r2SCAN run on SmNi2Si2 [I4/mmm] finished: compression modulus = 142 GPa
r2SCAN run on Rb2PbCd2Se4 [C2/m] finished: lowest q = 0 optical phonon frequency ν_opt (minus sign if imaginary) = 31.90 cm⁻¹